Computed values

| Crystal | Space group | Theory | States at Fermi level with spin-orbit coupling [per eV per atom] |
|---|---|---|---|
| LaRhBi3 | Pbcm | r²SCAN+rVV10 | 0.42 |